Calculated properties

Rb8Pt2As3P (space group Cm) / WC (remark: doubtful: it includes the strain energy of another functional's geometry) / enthalpy of mixing ΔH_mix from the R-3m end members Rb4PtAs2 and Rb4PtP2: -0.405 meV/atom